Computed values

Compound & Symmetry & Case & Method & Remark & Result \\
\hline
ZrAsP & P4/nmm & - & OFR2 & doubtful: it includes the strain energy of another functional's geometry & formation energy from the elements -0.98 eV/atom \\
WMoO6 & Amm2 & (011) surface & DFT (r2SCAN) & - & γ$_{surf}$ 0.42 J/m² \\
K2PbCrCl6 & P-1 & - & r2SCAN+U+rVV10 & - & E above hull 51 meV atom⁻¹; volumetric mass density 3.28 g/cm^3; formation energy with SOC -1.663 eV/atom \\
Fe13Ge3 & Pm-3m & -1.5% uniaxial strain along [110] & PBEsol+DMFT & - & maximum PM-phase persistent d-shell moment 2.415 μ_B; instantaneous d-shell moment (maximum over sites) 2.649 μ_B \\